Computed values

* Ag2 Ge1 Hg1 S2 Te2 (C2, #5): HSE06 + SOC intrinsic electrical conductivity in the most conductive direction divided by the relaxation time at 600 K 0.0024 ×10¹⁸ per Ω m s, intrinsic electrical conductivity in the most conductive direction divided by the relaxation time at 900 K 0.055 ×10¹⁸ per Ω m s, intrinsic conductivity per relaxation time σ/τ at 600 K along the second most conductive axis 0.0022 ×10¹⁸ per Ω m s, intrinsic conductivity per relaxation time σ/τ at 900 K along the second most conductive axis 0.050 ×10¹⁸ per Ω m s, smallest eigenvalue of the σ/τ tensor at zero doping and 600 K 0.0017 ×10¹⁸ per Ω m s, smallest eigenvalue of the σ/τ tensor at zero doping and 900 K 0.043 ×10¹⁸ per Ω m s
* Mg1 O6 Pt3 (Cmmm, #65): r2SCAN + SOC (remark: The undoped crystal's own electrons and holes change the coefficient by 10 μV/K or more up to 10¹⁹ per cm³ at 600 K and up to 10²⁰ at 900 K, and the second set's often at heavier doping and lower temperature too. Those values hang on the gap, and on giving electrons and holes the same relaxation time. r2SCAN usually makes a gap too narrow. HSE06 gives these bands a gap of 1.21 eV) electrical conductivity per relaxation time σ/τ of the undoped material at room temperature 0.0011 ×10¹⁸ per Ω m s, electrical conductivity per relaxation time σ/τ of the undoped material at 600 K 0.30 ×10¹⁸ per Ω m s, electrical conductivity per relaxation time σ/τ of the undoped material at 900 K 2.3 ×10¹⁸ per Ω m s
* NaSi (sodium silicide) (C2/c, #15): HSE06 + SOC electrical conductivity per relaxation time σ/τ of the undoped material at 900 K 0.00060 ×10¹⁸ per Ω m s
* Au2 Ba1 S4 Si1 (I222, #23): HSE06 + SOC σ_aa/τ at zero doping and T = 900 K 0.00013 ×10¹⁸ per Ω m s, intrinsic b-axis conductivity normalised by the relaxation time τ at 900 K 0.00016 ×10¹⁸ per Ω m s, relaxation-time-normalized electrical conductivity of the undoped crystal parallel to the c axis at 900 K 0.00014 ×10¹⁸ per Ω m s
* TlBiS2 (thallium bismuth sulfide) (R-3m, #166): HSE06 + SOC σ_aa/τ at zero doping and T = 300 K 0.0028 ×10¹⁸ per Ω m s, σ_aa/τ at zero doping and T = 600 K 0.11 ×10¹⁸ per Ω m s, σ_aa/τ at zero doping and T = 900 K 0.56 ×10¹⁸ per Ω m s, relaxation-time-normalized electrical conductivity of the undoped crystal parallel to the c axis at room temperature 0.0019 ×10¹⁸ per Ω m s, relaxation-time-normalized electrical conductivity of the undoped crystal parallel to the c axis at 600 K 0.071 ×10¹⁸ per Ω m s, relaxation-time-normalized electrical conductivity of the undoped crystal parallel to the c axis at 900 K 0.37 ×10¹⁸ per Ω m s
* Cu3 In4 N5 Sr8 (Immm, #71): r2SCAN + SOC (remark: The undoped crystal's own electrons and holes change the coefficient by 10 μV/K or more up to 10²⁰ per cm³ at 300 K, up to 10²⁰ at 600 K and up to 10²¹ at 900 K, and the second set's often at heavier doping and lower temperature too. Those values, of which some even have their sign reversed, hang on the overlap, and on giving electrons and holes the same relaxation time. r2SCAN can close a real gap) relaxation-time-normalized electrical conductivity of the undoped crystal parallel to the c axis at room temperature 4.5 ×10¹⁸ per Ω m s, relaxation-time-normalized electrical conductivity of the undoped crystal parallel to the c axis at 600 K 5.1 ×10¹⁸ per Ω m s, relaxation-time-normalized electrical conductivity of the undoped crystal parallel to the c axis at 900 K 5.7 ×10¹⁸ per Ω m s
* γ-Cu3SbS3: r2SCAN + SOC (remark: The undoped crystal's own electrons and holes change the coefficient by 10 μV/K or more up to 10¹⁸ per cm³ at 900 K, and the second set's often at heavier doping and lower temperature too. Those values hang on the gap, and on giving electrons and holes the same relaxation time. r2SCAN usually makes a gap too narrow. HSE06 gives these bands a gap of 1.93 eV) electrical conductivity per relaxation time σ/τ of the undoped material at 600 K 0.00011 ×10¹⁸ per Ω m s, electrical conductivity per relaxation time σ/τ of the undoped material at 900 K 0.0084 ×10¹⁸ per Ω m s
* Cu3 S3 Y1 (P-31m, #162): r2SCAN + SOC electrical conductivity per relaxation time σ/τ of the undoped material at 900 K 0.0010 ×10¹⁸ per Ω m s
* Th3P4-type Th3Sb4: HSE06 + SOC electrical conductivity per relaxation time σ/τ of the undoped material at room temperature 0.64 ×10¹⁸ per Ω m s, electrical conductivity per relaxation time σ/τ of the undoped material at 600 K 3.1 ×10¹⁸ per Ω m s, electrical conductivity per relaxation time σ/τ of the undoped material at 900 K 6.5 ×10¹⁸ per Ω m s
* CdSnSbP (I212121): HSE06 + SOC σ_aa/τ at zero doping and T = 300 K 0.0027 ×10¹⁸ per Ω m s, σ_aa/τ at zero doping and T = 600 K 0.12 ×10¹⁸ per Ω m s, σ_aa/τ at zero doping and T = 900 K 0.54 ×10¹⁸ per Ω m s, intrinsic b-axis conductivity normalised by the relaxation time τ at room temperature 0.0022 ×10¹⁸ per Ω m s, intrinsic b-axis conductivity normalised by the relaxation time τ at 600 K 0.11 ×10¹⁸ per Ω m s, intrinsic b-axis conductivity normalised by the relaxation time τ at 900 K 0.48 ×10¹⁸ per Ω m s
* HgGeS (Pmmn): r2SCAN + SOC (remark: The undoped crystal's own electrons and holes change the coefficient by 10 μV/K or more up to 10²⁰ per cm³ at 300 K, up to 10²⁰ at 600 K and up to 10²⁰ at 900 K, and the second set's often at heavier doping and lower temperature too. Those values, of which some even have their sign reversed, hang on the overlap, and on giving electrons and holes the same relaxation time. r2SCAN can close a real gap. HSE06 gives these bands no gap) σ_aa/τ at zero doping and T = 300 K 38 ×10¹⁸ per Ω m s, σ_aa/τ at zero doping and T = 600 K 41 ×10¹⁸ per Ω m s, σ_aa/τ at zero doping and T = 900 K 47 ×10¹⁸ per Ω m s, intrinsic b-axis conductivity normalised by the relaxation time τ at room temperature 27 ×10¹⁸ per Ω m s, intrinsic b-axis conductivity normalised by the relaxation time τ at 600 K 30 ×10¹⁸ per Ω m s, intrinsic b-axis conductivity normalised by the relaxation time τ at 900 K 35 ×10¹⁸ per Ω m s